DFT (r2SCAN) predicts that KRbCd<sub>2</sub>Ir<sub>2</sub>Cl<sub>12</sub> [C2, monoclinic] (-1% uniaxial strain along [100]) has a longest distance from Rb to its first shell of neighbours of 3.219 Å.